wurtzite gallium nitride by PBEsol on HSE06 bands + SOC -> electron mobility at 300 K (mean over directions) 1589 cm²/(V s), electron mobility at 300 K (in the basal plane) 1645 cm²/(V s), electron mobility at 300 K (along c) 1476 cm²/(V s), hole mobility at 300 K (mean over directions) 59.60 cm²/(V s), hole mobility at 300 K (in the basal plane) 64.73 cm²/(V s), hole mobility at 300 K (along c) 49.34 cm²/(V s) [observed: electron mobility 900 cm²/(V s) (bulk material), electron mobility 0.1 m²/(V s) (wurtzite, 300 K), electron mobility 1000 cm²/(V s) (bulk), hole mobility 30 cm²/(V s) (wurtzite, 300 K), hole mobility 10 cm²/(V s)]
sodium bismuth sulfide in R$\bar{3}$m by PBEsol on HSE06 bands + SOC -> electron mobility at 300 K (mean over directions) 73.43 cm²/(V s), electron mobility at 300 K (in the basal plane) 98.82 cm²/(V s), electron mobility at 300 K (along c) 22.66 cm²/(V s)